TiIrRhCu (Pmmm)
functional: SOGGA11
unit cell volume: 56.44 Å³
number of atoms in the cell: 4

B2 MgAu (Pm-3m)
functional: LDA
unit cell volume (Z = 1): 33.35 Å³
volume per atom: 16.67 Å³